DFT results

r2SCAN meta-GGA run on IrSr3Ba6 (Cmcm, no. 63) finished: nearest-neighbour Ba–Ir distance = 2.98 angstrom, nearest-neighbour Sr–Ir distance = 2.99 angstrom, nearest-neighbour Ba–Sr distance = 4.22 angstrom
r²SCAN+rVV10 run on KMgAlCl6 (P-31c) finished: electron effective mass = 0.55 m_0
HSE06 hybrid DFT run on Fe3CrV2(PO4)6 (P1) finished: computed E_g (direct) = 3.24 eV
WC run on L12-ordered Pt3Cr finished: electronic density of states near the Fermi level (within about 0.4 eV) = 1.097 states/eV per atom, spin polarisation near the Fermi level = 56.94 %, maximum spin magnetic moment on a single atom = 2.882 Bohr magnetons; vs measured: ordered moment 2.22 μB (for Cr, 300 K, ordered alloy)